Computed values

Calculations on Cu2Fe2O5Se2Sr3 [I4/mmm, no. 139] with GW (G₀W₀@r²SCAN) yield a QP weight at the VBM of 0.73 and a quasiparticle weight at the conduction band minimum of 0.62.